According to r²SCAN, GdY7O12 in I212121 has an average volume per atom of 15.0 Å³/atom.
According to r²SCAN with HSE06 band edges, the H_i defect in Sr3Co(CN)3 in P63/m (under the most favorable growth conditions for the defect) (remark: further charges may be stable) has a formation energy for E_F in the middle of the band gap of 0.51 eV.
At the r²SCAN level, YSc5In6(001) surface in Immm (Sc2In2 termination above Sc2In2 and, on the other side, YScIn2 termination above Sc2In2) shows a mean E_surf of 1.00 J/m2 and a mean tensile surface stress averaged over in-plane directions of 2.0 N/m.
According to r²SCAN+rVV10, Sr6BiP2I3 in C2/m has an EFG tensor eigenvalue V_zz for Bi of 13.7 ×10²¹ V/m², an asymmetry parameter of the electric field gradient at Bi of 0.96, a modulus of the bismuth nuclear quadrupole coupling e²Qq/h of 140 MHz, a highest pure quadrupole resonance frequency of bismuth of 21.4 MHz, an EFG tensor eigenvalue V_zz for P of 1.44 ×10²¹ V/m² and an asymmetry parameter of the electric field gradient at P of 0.60.
At the r²SCAN level, Ba5Nb4O15 in P-3m1 shows a heat of formation of -3.21 eV/atom.
At the r²SCAN level, RbCoRhS3 in P21/m shows a largest sphere-integrated spin magnetic moment of 2.13 Bohr magnetons.
At the r²SCAN level, Sr3CuSn3 in C2/m shows an unscreened plasma frequency of 2.38 eV, a root-mean-square Fermi velocity of 4.76 ×10⁵ m/s, a product of electrical resistivity ρ and carrier mean free path λ of 43.1 ×10⁻¹⁶ Ω m², a lowest Drude plasma frequency of 1.74 eV, a largest intraband plasma frequency of 3.17 eV and a resistivity–mean free path product along the best axis of 26.2 ×10⁻¹⁶ Ω m².
At the r²SCAN level, PaCmO4 in R-3m shows a hull distance of 0.0 meV per atom, an E_coh per atom of 7.47 eV/atom, a crystallographic density D_x of 11.01 g/cm^3, a total magnetic moment of 0.00 μB per formula unit and a ΔH_f (incl. SOC) of -3.882 eV/atom.